formula & symmetry & case & theory & computed smallest direct gap [eV] \\
\hline
ordered Hf$_{0.2}$Zr$_{0.8}$Se$_{2}$ & No. 164 & ε = +3% along [11-20], all other strain components zero & HSE & 1.616 \\